{"compound": "PuVCl5", "space_group": "P2_1/m, #11", "method": "r2SCAN+U+rVV10", "mean electron effective mass [m_e]": 30.00}
{"compound": "Pb5SnS3Te3", "space_group": "P3m1, #156", "system": "+2.4% uniaxial strain along [0001], other dimensions held", "method": "r2SCAN meta-GGA", "mean electron effective mass [m_e]": 0.20}
{"compound": "YAsSe4", "space_group": "P-1, #2", "method": "r2SCAN+rVV10", "mean electron effective mass [m_e]": 0.71}
{"compound": "SrHfCl6", "space_group": "R-3, #148", "method": "r2SCAN+rVV10", "mean electron effective mass [m_e]": 3.20}
{"compound": "Nd6CdSi2S14", "space_group": "P3", "method": "r2SCAN meta-GGA", "mean electron effective mass [m_e]": 0.90}
{"compound": "BaCuPuS3", "space_group": "Cmcm, #63", "method": "r2SCAN meta-GGA", "mean electron effective mass [m_e]": 4.00}
{"compound": "CaB2SiO6", "space_group": "R-3", "method": "DFT (PBEsol)", "mean electron effective mass [m_e]": 1.78}
{"compound": "delafossite AgCoO2", "space_group": "R-3m, #166", "method": "r2SCAN+U", "mean electron effective mass [m_e]": 0.69}
{"compound": "orthorhombic LiMnO2", "method": "r2SCAN+U", "mean electron effective mass [m_e]": 1.80}
{"compound": "InSe", "space_group": "C2/m, #12", "method": "optPBE-vdW", "remark": "doubtful", "mean electron effective mass [m_e]": 0.21, "experiment": "InSe (phase not stated): electron mass = 0.143 m_e"}
{"compound": "CsRbFe2Cl8", "space_group": "C2/m, #12", "method": "r2SCAN+U+rVV10", "mean electron effective mass [m_e]": 42.00}
{"compound": "GeSe", "space_group": "R-3m", "method": "HSE06 hybrid DFT", "remark": "doubtful: the gap is so narrow that the bands may be inverted", "mean electron effective mass [m_e]": 0.27}